Formula; Space group; System; Theory; Work function φ [eV]
(110)-oriented YAg₂CuF₈ surface; P-1; F termination above F and 2 F; DFT (r2SCAN); 6.92
(01-18)-oriented LaPaC₂ surface; R-3m; -; DFT (r2SCAN); 2.21
(001)-oriented BiZr₂O₂ surface; I4/mmm; -; DFT (r2SCAN); 5.07
(100)-oriented La₃Si₂C₂ surface; I4/mmm; 7.6 Å thick layer; vdW-DF3-opt1; 3.27
Sc2ZrN3; Immm; (011) surface, ending in half a plane of Sc over N and Zr; DFT (r2SCAN); 2.54
(100)-oriented TbAgAs₂ surface; Pnma; 2 As termination above Tb; DFT (r2SCAN); 5.51
(001)-oriented Sc₂MgPd₄Al surface; P4/mmm; half a plane of ScMg termination above 2 Pd; DFT (r2SCAN); 2.83
(10-10)-oriented LaPd₂Ga surface; R-3m; 7.6 Å thick layer; r2SCAN+SOC; 3.22